Computed values

Task: estimate the r²SCAN result for CsF4TlZn in P2_1/m, no. 11.
Answer: volume of the unit cell 280.1 Å³ and number of formula units Z 2

Q: What does PET-OMAD-S (machine-learned potential) give for C8HfTa2W4Zr in P-1, no. 2?
A: The volume of the unit cell is 174.4 Å³, the number of formula units Z is 1 and the volume per atom is 10.90 Å³.

Q: What does r²SCAN give for InLa2 in P6_3/mmc, no. 194?
A: The cell volume (6 atoms) is 198.6 Å³.

Q: What does LDA give for SbF3 in Fm-3m?
A: The unit cell volume (16 atoms) is 168.2 Å³.

Task: estimate the HSE06 result for Ag2Al2SSe3 in C2, no. 5.
Answer: unit cell volume 382.2 Å³ and number of formula units Z 2

Q: What does PBE give for CsPO3 in Pnma?
A: The unit cell volume is 418.0 Å³ and the number of formula units Z is 4.

Task: estimate the r²SCAN result for FeNi7 in P-6m2, no. 187.
Answer: conventional cell volume (Z = 1) 85.54 Å³

Task: estimate the SevenNet-l3i5 (machine-learned potential) result for CaO6PbSrZr in R3, no. 146.
Answer: cell volume (hexagonal axes) 437.5 Å³, number of atoms in the cell 30 and volume per atom 14.58 Å³

Q: What does r²SCAN give for Hf4NZr3 in I4/mmm, no. 139?
A: The cell volume (16 atoms) is 323.4 Å³.

Q: What does LAK give for As2BeCs4 in R-3m, no. 166?
A: The cell volume (hexagonal axes, Z = 3) is 932.7 Å³.

Task: estimate the r²SCAN result for NaNb2O5 in Cmmm, no. 65.
Answer: cell volume 195.4 Å³, number of atoms in the cell 16 and volume per atom 12.21 Å³

Task: estimate the SevenNet-0 (machine-learned potential) result for InN6Sc2Y3 in Cm, no. 8.
Answer: cell volume V (24 atoms) 322.6 Å³

Q: What does MACE-MPA-0 (machine-learned potential) give for AuCu3-type lanthanum tristannide?
A: The unit cell volume is 110.6 Å³ and the number of formula units Z is 1.

Task: estimate the r²SCAN result for ThCoP in P63/mmc.
Answer: conventional cell volume (Z = 2) 108.0 Å³

Q: What does HSE06 give for CaCu2S2 in P-3m1, no. 164?
A: The cell volume (5 atoms) is 87.36 Å³.

Task: estimate the r²SCAN result for Ge2NiRu in P2_1, no. 4.
Answer: cell volume 107.3 Å³, number of formula units Z 2 and volume per atom 13.41 Å³